DFT results

r2SCAN, of the electrons alone, at long wavelengths gives Li$_3$InTe$_2$I$_2$ (space group R-3m) a birefringence δ of 0.427 and a refraction index of 2.587. r2SCAN, of the electrons alone, at long wavelengths predicts that HfO(C4O4) (space group P4/m) has a birefringence δ of 0.256 and a refraction index of 1.856. r2SCAN, of the electrons alone, at long wavelengths gives cesium yttrium fluoride (Cs$_3$YF$_6$) (space group I4/mmm) a birefringence δ of 0.032 and a refraction index of 1.455. r2SCAN, of the electrons alone, at long wavelengths predicts that Sb$_2$O$_2$(CO$_3$) (space group C222$_1$) has a birefringence δ of 0.081 and a refraction index of 2.370. r2SCAN, of the electrons alone, at long wavelengths gives intermetallic Cs$_2$PdBi$_2$ (space group Cmcm) a birefringence δ of 0.566 and a refraction index of 3.010. r2SCAN, of the electrons alone, at long wavelengths gives tantala (Ta$_2$O$_5$) (space group Cmmm) a birefringence δ of 0.357 and a refraction index of 2.209. Measurements on Ta2O5 (phase not stated) find a refractive index of 2.27 (at 488 nm). r2SCAN, of the electrons alone, at long wavelengths predicts that CdZnGeSe4 (space group I-4) has a birefringence δ of 0.046 and a refraction index of 2.663. r2SCAN, of the electrons alone, at long wavelengths predicts that palladium hafnium telluride (PdHfTe$_2$) (space group P3m1) has a birefringence δ of 0.714 and a refraction index of 3.328. r2SCAN, of the electrons alone, at long wavelengths predicts that magnesium tetraphosphide (MgP$_4$) (space group P2$_1$/c) has a birefringence δ of 0.347 and a refraction index of 3.040. r2SCAN, of the electrons alone, at long wavelengths gives silver telluride (Ag$_2$Te$_3$) (space group P2$_1$2$_1$2) a birefringence δ of 0.344 and a refraction index of 4.120. r2SCAN, of the electrons alone, at long wavelengths predicts that orthorhombic GeS (space group Pnma) has a birefringence δ of 0.127 and a refraction index of 3.261. In the lab, GeS (Pnma) shows a refractive index of 3.5 (single crystal, 298 K, zero-frequency limit, electronic part only). r2SCAN, of the electrons alone predicts that LiSc(CN2)2 (space group P2/m) has a birefringence δ of 0.833 and a refraction index of 2.113. r2SCAN, of the electrons alone, at long wavelengths predicts that Ruddlesden-Popper Sr$_2$ZrO$_4$ has a birefringence δ of 0.026 and a refraction index of 1.971. HSE06, of the electrons alone, at long wavelengths gives Na$_3$(N$_3$)$_2$F (space group Immm) a birefringence δ of 0.293 and a refraction index of 1.482. r2SCAN, of the electrons alone, at long wavelengths predicts that K$_2$Na(BF$_4$)$_3$ (space group P-3c1) has a birefringence δ of 0.005 and a refraction index of 1.314. r2SCAN, of the electrons alone, at long wavelengths gives double perovskite Cs$_2$NaInF$_6$ a birefringence δ of 0.000 and a refraction index of 1.514. r2SCAN, of the electrons alone, at long wavelengths predicts that potassium yttrium sulfide (KYS$_2$) (space group R-3m) has a birefringence δ of 0.243 and a refraction index of 2.111. r2SCAN, of the electrons alone predicts that HgB$_2$S$_4$ (space group P-1) has a birefringence δ of 0.604 and a refraction index of 2.158. r2SCAN, of the electrons alone gives CuC$_4$N$_3$ (space group P2$_1$) a birefringence δ of 0.797 and a refraction index of 1.982. r2SCAN, of the electrons alone, at long wavelengths predicts that sodium platinum carbide (Na$_2$PtC$_2$) (space group P-3m1) has a birefringence δ of 2.351 and a refraction index of 3.074. r2SCAN, of the electrons alone, at long wavelengths predicts that bismuth molybdenum oxide (Bi$_2$MoO$_6$) (space group Aea2) has a birefringence δ of 0.089 and a refraction index of 2.443. r2SCAN, of the electrons alone, at long wavelengths predicts that K$_4$Ge(P$_2$S$_6$)$_2$ (space group C2/c) has a birefringence δ of 0.187 and a refraction index of 2.042. HSE06, of the electrons alone, at long wavelengths predicts that lanthanum bismuth oxide (La$_3$BiO$_6$) (space group P-3m1) has a birefringence δ of 0.037 and a refraction index of 2.191. r2SCAN, of the electrons alone, at long wavelengths gives sodium protactinium oxide (NaPa$_3$O$_8$) (space group Pm-3m) a birefringence δ of 0.000 and a refraction index of 2.310.